DFT results

## Cd2YNbO6 (Cc)
MACE-MPA-0 (machine-learned potential) results
unit cell volume (Z = 4): 614.5 Å³

## ZrNiIr (Imma)
mBEEF results
unit cell volume (Z = 4): 178.3 Å³